Simulation summary

compound	symmetry	theory	result
Ba3Ag	Cmcm	r2SCAN	Ba 5p electron count per atom (filled states) 6.0; occupied Ba 5p band centre relative to EF -14.63 eV; Ag 4d electron count per atom (filled states) 9.9; occupied Ag 4d band centre relative to EF -4.84 eV
Pa3UN7	Cmcm	r2SCAN	Pa 6d electron count per atom (filled states) 1.8; occupied Pa 6d band centre relative to the VBM -3.16 eV; Pa 5f electron count per atom (filled states) 1.6; occupied Pa 5f band centre relative to the VBM -1.55 eV; U 6d electron count per atom (filled states) 1.9; occupied U 6d band centre relative to the VBM -3.31 eV
Ca2PdZn4Ga3	P-4m2	r2SCAN	Ga 4p electron count per atom (filled states) 3.3; occupied Ga 4p band centre relative to EF -2.52 eV
Y2ScPtGa3Ge2	Amm2	r2SCAN	Ge 4p electron count per atom (filled states) 3.0; occupied Ge 4p band centre relative to EF -3.27 eV
Sr2Pt2Bi3	C2/m	r²SCAN+rVV10	Pt 5d electron count per atom (filled states) 9.2; occupied Pt 5d band centre relative to EF -2.94 eV; Bi 6s electron count per atom (filled states) 1.9; occupied Bi 6s band centre relative to EF -11.06 eV; Bi 6p electron count per atom (filled states) 3.6; occupied Bi 6p band centre relative to EF -3.12 eV
Cu2Au8Ge	Immm	r2SCAN	Cu 3d electron count per atom (filled states) 9.8; occupied Cu 3d band centre relative to EF -2.41 eV; Au 5d electron count per atom (filled states) 9.7; occupied Au 5d band centre relative to EF -4.51 eV; Ge 4s electron count per atom (filled states) 1.8; occupied Ge 4s band centre relative to EF -8.43 eV
Hg3Te3SO12	P-1	r²SCAN+rVV10	S 3p electron count per atom (filled states) 1.2; occupied S 3p band centre relative to the VBM -6.35 eV; O 2p electron count per atom (filled states) 5.0; occupied O 2p band centre relative to the VBM -2.97 eV
Cu2Cd(SeO3)2Cl2	C2/c	r²SCAN+U	Cl 3p electron count per atom (filled states) 5.7; occupied Cl 3p band centre relative to the VBM -1.79 eV; O 2p electron count per atom (filled states) 5.0; occupied O 2p band centre relative to the VBM -3.01 eV